Computed values

HgAs2 (P-3m1)
functional: r2SCAN+rVV10
magnetic moment: 0.00 μB per formula unit

rhombohedral Sc$_{4}$Zr$_{3}$MoN$_{8}$ (R-3m)
functional: r2SCAN meta-GGA
magnetic moment: 1.14 μB per formula unit

TiPd2Zn3 (P4mm)
functional: rVV10
remark: other calculations of this phase find no net moment
magnetic moment: 0.57 μB per formula unit

monoclinic Hf$_{4}$NiB (P2$_{1}$/m)
functional: r2SCAN meta-GGA
magnetic moment: 0.00 μB per formula unit